Simulation summary

Sc<sub>3</sub>MnGa<sub>2</sub> in #65 | r2SCAN meta-GGA | ρλ figure of merit along the worst transport axis 15.4 ×10⁻¹⁶ Ω m² | current spin polarization 34 %
UAu<sub>4</sub>Al in #216 | r2SCAN meta-GGA | atomic volume 20.0 Å³ per atom
MgRuIrSi in #216 | r2SCAN meta-GGA | absorption cross section per unit volume of a small sphere in water from 400 to 700 nm 15 μm²/μm³ | absorption cross section per unit volume of a small sphere in water from 700 to 1350 nm 14 μm²/μm³
Ba<sub>4</sub>In<sub>2</sub>Te<sub>2</sub>Se<sub>5</sub> in #127 | r2SCAN meta-GGA | formation energy per atom -1.72 eV atom⁻¹